InGaMgO4 (space group #160) (-0.8% (0001) biaxial strain) was studied in DFT (PBEsol), where its calculated energy band gap equals 2.14 eV.
LaInO (space group #129) was studied in HSE06 hybrid DFT, where its calculated energy band gap equals 0.00 eV.
Within r2SCAN+rVV10, Zn2Sb(BO3)3 (space group #165) is found to have a calculated energy band gap of 1.98 eV.
KZnP (space group #187) (fixed RbZnP cell) was studied in r2SCAN0+SOC, where its calculated energy band gap equals 1.99 eV.